Computed values

crystal & symmetry & system & theory & remark & result & expt. \\
\hline
Ca2BiSbO6 & R3 & holes & r²SCAN with spin–orbit coupling & - & highest power factor over relaxation time (300 K) 22 ×10¹⁰ W/(m K² s); highest power factor over relaxation time (600 K) 30 ×10¹⁰ W/(m K² s); highest power factor over relaxation time (900 K) 30 ×10¹⁰ W/(m K² s) & - \\
Ba$_2$LaO$_6$Ta & No. 14 & antisite La on the Ta sublattice & r²SCAN with HSE06 band edges & further charges may be stable & emission width at 300 K (electron capture at charge -1) 0.47 eV & - \\
PtAu3Bi6 & P21/c & - & r²SCAN+rVV10 & - & states at the Fermi level 0.41 per eV per atom & - \\
C$_{15}$H$_{13}$ClN$_2$O$_2$ & No. 2 & - & r²SCAN+rVV10 & - & mean electron effective mass 6.50 electron masses & - \\
ZnIn4As4S & R3m & - & r²SCAN & - & lowest optical phonon at the zone centre (negative if imaginary) 32.20 cm⁻¹ & - \\
RbPdPSe4 & I4/mcm & - & r²SCAN+rVV10 shifted to the HSE06 gap & - & refractive index at 589 nm (across c) 2.20; refractive index at 589 nm (along c) 2.90 & - \\
Ca3Ga2Al3 & P63/mmc & - & r²SCAN & - & elastic constant (C11) 106 GPa; elastic constant (C12) 24.4 GPa; elastic constant (C13) 27.4 GPa; elastic constant (C33) 103 GPa; elastic constant (C44) 27.8 GPa & - \\
amorphous Hf–Sc–Si–Al–O (19.8 at.% Hf, 8.8 at.% Sc, 3.9 at.% Si, 2.8 at.% Al and 64.7 at.% O) & - & - & r²SCAN+rVV10 & a learned potential made the glass & density 7.000 g/cm³; Young's modulus 126.389 GPa; mean coordination of the cations 5.838; mean bond length 2.050 Å; formation energy -3.604 eV/atom & - \\
NaLiRb2S2 & C2 & - & B1WC & - & theoretical smallest direct gap 2.916 eV & - \\
cubic Laves phase LaOs$_2$ & - & - & r²SCAN & - & colour CIELAB (L*) 85; colour CIELAB (a*) 2; colour CIELAB (b*) 5; colour CIELAB (C*) 6 & - \\
Gd$_2$Ge$_3$Zn$_6$ & No. 189 & - & r²SCAN & - & field gradient Vzz (Gd) -5.55 ×10²¹ V/m²; field gradient's asymmetry (Gd) 0.00; quadrupole coupling size (Gd) 170 MHz; highest NQR line (Gd) 85.2 MHz; field gradient Vzz (Ge) 3.70 ×10²¹ V/m²; field gradient's asymmetry (Ge) 0.32 & - \\
Ta3RuSe8 & Cm & neutral Ta interstitial, 24-atom cell, from the pure elements & r²SCAN & doubtful: it includes the strain energy of another functional's geometry & formation energy 0.31 eV & - \\
K4CaSi3O9 & Ama2 & - & r²SCAN & - & mean Bader charge (K) 0.85 e; mean Bader charge (Ca) 1.64 e; mean Bader charge (Si) 3.30 e; mean Bader charge (O) -1.66 e & - \\
trigonal VTi$_2$Sc$_5$NaN$_9$ & P3m1, No. 156 & double counting: fixed, bands: r2scan, kelvin: 600 & r²SCAN+DMFT at 600 K with a fixed double counting & - & magnetic ions' share of the states at the poorer edge of the gap by DMFT, taken as 0 if there is no gap or a wide band sets it 0.00 % & - \\
Bi$_3$Te$_4$ & No. 166 & - & PBEsol & - & density 8.11 g/cm³; energy above competing phases 43 meV/atom; states at Fermi level 0.46 per eV per atom & - \\
C$_{10}$H$_8$Br$_2$CdN$_2$ & No. 15 & - & r²SCAN+rVV10 & - & hole mass (at 2° from c) 2.4 m_e; hole mass (along b) 17 m_e; hole mass (at 2° from the normal to the bc plane) 33 m_e & - \\
Al$_2$O$_{11}$Se$_4$ & No. 7 & - & r²SCAN & - & electron mass (along b) 3.3 m_e; electron mass (at 16° from [10−1]) 24 m_e; electron mass (along [101]) 31 m_e & - \\
ScHfCo2Al4 & Amm2 & Al 2p core level, reference: aluminium, in space group 225 & r²SCAN & - & binding energy from the Fermi level 71.50 eV; binding energy shift -1.20 eV; initial state part of the shift -1.42 eV; screening part of the shift 0.22 eV & - \\
Ra2YbAmO6 & Fm-3m & - & HSE06 & - & theoretical band gap 3.07 eV & - \\
Ge2C3 & C2/m & - & PBEsol & - & volume 10.7 Å³ per atom & - \\
BaSm2O4 & Pnma & - & r²SCAN & - & electron mass (along b) 0.45 m_e; electron mass (along c) 0.83 m_e; electron mass (along a) 1.1 m_e & - \\
Cs6AlSb3 & P21/m & - & r²SCAN+rVV10 & - & elastic constant (C11) 26.6 GPa; elastic constant (C12) 7.8 GPa; elastic constant (C13) 8.4 GPa; elastic constant (C22) 30.7 GPa; elastic constant (C23) 10.7 GPa; elastic constant (C33) 26.9 GPa & - \\
rhombohedral barium titanate & - & Cu substitutional on Ba, defect formation energy minimized over growth conditions & r²SCAN with HSE06 band edges & - & formation energy with Fermi level in mid gap 1.44 eV & - \\
Rb$_2$SeSnTe & No. 11 & - & PET-OMat-S (machine-learned potential) & - & lowest optical phonon at the zone centre (negative if imaginary) 27.72 cm⁻¹ & - \\
Na6OTe2 & P-3m1 & - & r²SCAN & - & r2SCAN gap without the coupling 2.01 eV & - \\
Hf$_2$SSeSi$_2$ & No. 99 & using the Hf$_2$Ge$_2$SeS cell parameters & PBEsol & - & lowest optical phonon at the zone centre (negative if imaginary) 91.21 cm⁻¹ & - \\
C$_{16}$H$_{11}$F$_3$O & No. 2 & - & HSE06 & - & theoretical band gap 3.35 eV & - \\
GeS$_3$Si & No. 14 & calculated at 300 K & r²SCAN+rVV10 & - & lattice thermal conductivity 1.8 W/(m K); isotopically pure lattice thermal conductivity 1.9 W/(m K); lattice thermal conductivity in 100 nm grains 1.3 W/(m K); lattice thermal diffusivity 1.2 mm²/s; isochoric heat capacity 1.53 MJ/(m³ K); heat capacity weighted anharmonic linewidth percent of frequency 2.2 & - \\
Ge$_2$MgPt$_7$ & No. 139 & - & r²SCAN & - & field gradient Vzz (Mg) -0.09 ×10²¹ V/m²; field gradient's asymmetry (Mg) 0.00; quadrupole coupling size (Mg) 0.435 MHz; highest NQR line (Mg) 0.130 MHz; field gradient Vzz (Ge) 1.13 ×10²¹ V/m²; field gradient's asymmetry (Ge) 0.00 & - \\
monoclinic silver carbonate & - & - & HSE06 & - & theoretical least direct gap 2.65 eV; theoretical band gap with spin-orbit coupling 1.88 eV & band gap 2.5 eV (monoclinic) \\
Ag$_2$GeSeTe$_3$Zn & No. 8 & - & r²SCAN & - & lowest optical phonon at the zone centre (negative if imaginary) 31.84 cm⁻¹ & - \\
As$_2$Ga$_7$P$_2$Sb$_3$ & No. 8 & neutral vacant Ga site (site 6 of 7), 42 atoms/cell & HSE06 & - & theoretical gap between filled and empty levels 0.000 eV & - \\